r²SCAN run on orthorhombic La2Cr2B3 (Cmm2, no. 35) finished: cell volume = 1039 Å³, number of formula units Z = 8
HSEsol run on Cs3BP2 (C2/c) finished: cell volume = 852.5 Å³, number of atoms in the cell = 24
r²SCAN run on trigonal Cd3HfRh8 (P3m1, no. 156) finished: cell volume = 192.7 Å³, number of formula units Z = 1
GGA-PBEsol run on Tl3BiTe4 (I4/mmm) finished: cell volume (16 atoms) = 513.5 Å³
HSEsol run on triclinic CsK15Bi8Cl40 (P1, no. 1) finished: cell volume = 1750 Å³, number of atoms in the cell = 64
r²SCAN run on tetragonal BaLaMg2 (P4/mmm, no. 123) finished: cell volume (Z = 1) = 143.0 Å³
GGA-PBEsol run on L12 LaTl3 (Pm-3m) finished: cell volume (4 atoms) = 110.1 Å³, volume per atom = 27.51 Å³
r²SCAN run on cubic Y4NiS3 (Pm-3m, no. 221) finished: cell volume (Z = 1) = 171.2 Å³
r²SCAN run on rhombohedral Mg2Be2P2S (R-3m, no. 166) finished: cell volume (hexagonal axes, 21 atoms) = 319.6 Å³
r²SCAN run on tetragonal HfNi2Rh (P4/mmm, no. 123) finished: cell volume (4 atoms) = 54.00 Å³
EAM (force field) run on rhombohedral PtNi5Al2 (R-3m, no. 166) finished: cell volume (hexagonal axes) = 297.2 Å³, number of formula units Z = 3
GGA-PBEsol run on tetragonal BaMg2LaMn (P4/mmm, no. 123) (remark: doubtful) finished: cell volume (Z = 1) = 142.6 Å³
PET-OMat-S (machine-learned potential) run on trigonal BaAl2Ge2O8 (P-3, no. 147) finished: cell volume = 210.6 Å³, number of atoms in the cell = 13
GGA-PBEsol run on monoclinic Ge2BiSbTe2Se3 (Cm, no. 8) finished: cell volume = 502.1 Å³, number of atoms in the cell = 18
GGA-PBE run on tetragonal LuCo4P3 (P4/mmm, no. 123) finished: cell volume = 100.7 Å³, number of atoms in the cell = 8
r²SCAN run on tetragonal BaHg2F8 (I422, no. 97) finished: cell volume = 400.2 Å³, number of formula units Z = 2
r²SCAN+U run on Cu2CoB2O6 (P21/c) finished: cell volume (Z = 4) = 439.1 Å³
r²SCAN run on ZrIrNiSn (R3m) finished: cell volume (hexagonal axes, Z = 3) = 199.2 Å³
r²SCAN run on alpha-quartz silicon dioxide finished: cell volume = 113.9 Å³, number of formula units Z = 3
r²SCAN run on cubic Mn2CoGa (F-43m, no. 216) (remark: doubtful: the run may have ended in a false, metastable or unconverged electronic or spin state) finished: cell volume = 205.0 Å³, number of formula units Z = 4, volume per atom = 12.81 Å³
r²SCAN run on monoclinic Ba2LaAuO6 (C2/m, no. 12) finished: cell volume (Z = 2) = 317.6 Å³
GGA-PBEsol run on calcite-type aluminum orthoborate (R-3c, no. 167) finished: cell volume (hexagonal axes, Z = 6) = 239.8 Å³
GGA-PBEsol run on tetragonal Rb2InAlSe4 (I-42m, no. 121) finished: cell volume (16 atoms) = 456.8 Å³
SCAN run on hexagonal Zr4B2SnGe (P-6m2, no. 187) finished: cell volume = 146.9 Å³, number of formula units Z = 1, volume per atom = 18.37 Å³